Calculated properties

Crystal & Space group & Method & Remark & Magnetization M [μB per atom] \\
\hline
F$_{12}$Li$_2$Ni$_3$ & P312 & DFT-r2SCAN & the magnetic order is undecided & 0.1 \\
AgCuTi$_2$ & Pmma & optB86b-vdW & - & 0.0 \\
K$_4$P$_4$SiTi & I222 & DFT-r2SCAN & - & 0.0 \\
Ba$_3$NiO$_5$ & I4/mcm & r²SCAN+rVV10 & the magnetic order is undecided & 0.4 \\
Cs2KLuCl6 & Fm-3m & DFT-PBE & - & 0.0 \\
Cu$_3$LiS$_2$ & Ibam & r²SCANh & - & 0.0 \\
Mo$_2$ReV & Fm$\bar{3}$m & DFT-r2SCAN & - & 0.0 \\
PRuY & P6$_3$/mmc & DFT-r2SCAN & - & 0.0 \\
GeTe$_2$Zn & P3m1 & DFT-r2SCAN & - & 0.0 \\
beta-CoO$_4$S & - & r²SCAN+U+rVV10 & - & 0.0 \\
Br$_2$Cu$_2$F$_4$Sn & I4/mmm & r²SCAN+rVV10 & - & 0.0 \\
CeN$_4$Zr$_2$ & R$\bar{3}$m & DFT-r2SCAN & - & 0.0 \\
CsSrBi & P4/nmm & r²SCAN+rVV10 & - & 0.0 \\
Eu2Os2I & P63/mmc & r²SCAN+rVV10 & the magnetic order is undecided & 2.8 \\
S$_2$Se & P$\bar{3}$m1 & r²SCAN+D4 & - & 0.0 \\
B$_2$Li$_2$Zn & P$\bar{6}$m2 & DFT-PBE & - & 0.0 \\